Simulation summary

Compound & Symmetry & Theory & Remark & Total spin moment per formula unit [μB] \\
\hline
W₂B₂Se₅S & P3m1 & rev-vdW-DF2 & - & 0.00 \\
BaVMnP2 & I-4m2 & PBEsol & doubtful; another spin order may be lower & 1.36 \\
Sc₂RhIr₁₁Sn₂B₂ & Cm & r2SCAN & - & 0.00 \\
Fe₃RhCo₂ & P4/mmm & HSE06 & - & 14.62 \\